Computed values

CaMn8O16 in Pc | r2SCAN+U | electron effective mass m* 8.70 mₑ
NbHPo2 in R3m | r2SCAN+rVV10 | electron effective mass m* 0.50 mₑ
rhombohedral As2 B4 P1 Sb1 in R3m | HISS+SOC | electron effective mass m* 0.29 mₑ
CaCuP in P63/mmc | HSE06 + SOC | electron effective mass m* 0.73 mₑ
monoclinic Cu1 K1 Na1 P1 in P21/m | r²SCAN | electron effective mass m* 0.29 mₑ
Li2PbNiO4 in Imma | r2SCAN+U | electron effective mass m* 0.46 mₑ
monoclinic La2 Mg1 O6 Sn1 in P21/c | r²SCAN | electron effective mass m* 0.70 mₑ
cubic Ca1 H6 Ir1 Na1 in F-43m | r²SCAN | electron effective mass m* 0.53 mₑ
post-perovskite NaZnF3 | r²SCAN | electron effective mass m* 0.53 mₑ
tetragonal SrMoO4 | BLYP | electron effective mass m* 2.40 mₑ
hexagonal Li1 O2 Y1 in P63/mmc | HSE | electron effective mass m* 0.52 mₑ
monoclinic As1 Na2 S2 Sc1 Se2 in P2/m, on the lattice of Na2ScSbSe2S2 | GGA-PBEsol | electron effective mass m* 0.25 mₑ
rhombohedral Pu3 Rb4 Sc1 Se8 in R-3m | r2SCAN+rVV10 | electron effective mass m* 11.00 mₑ
rhombohedral Cr1 Fe2 O12 P3 in R-3c | r2SCAN+U | electron effective mass m* 5.90 mₑ
tetragonal Br4 Co1 Li1 Na1 in I-4 | r2SCAN+U+rVV10 | electron effective mass m* 18.00 mₑ
orthorhombic K2 O10 Si4 Zn1 in P212121 | r²SCAN | electron effective mass m* 0.51 mₑ
NaPm(SO4)2 in P21/m | r²SCAN | electron effective mass m* 2.70 mₑ
orthorhombic Hg1 Mg2 Se4 Zn1 in Pmm2 | mBEEF | electron effective mass m* 0.17 mₑ
monoclinic Ba1 H5 La1 in C2/c | GGA-PBEsol | electron effective mass m* 1.34 mₑ
triclinic C36H34O2 in P-1 | r2SCAN+rVV10 | electron effective mass m* 3.30 mₑ
tetragonal Ag1 Ga3 P2 Se2 in P-4m2 | HLE16 | electron effective mass m* 0.16 mₑ
monoclinic Cd2 Pb1 S2 Se1 in Cm | TPSS | electron effective mass m* 0.52 mₑ
tetragonal Cd2 Cu1 Ga1 S4 in I-42m, -1% uniaxial strain along [001] | GGA-PBEsol | electron effective mass m* 0.10 mₑ
rhombohedral Cd3 Se3 Te1 Zn1 in R3m | HSE | electron effective mass m* 0.11 mₑ